Crystal & Space group & Method & Shortest Ba–Ir bond length [Å] & Shortest Ba–Au bond length [Å] \\
\hline
intermetallic Ba$_8$Ir$_2$Au & C2/m, #12 & r2SCAN & 2.88 & 3.23 \\